Calculated properties

## YCuAl2 (Cmcm, orthorhombic)
HSE06 results
calculated energy band gap: 0.00 eV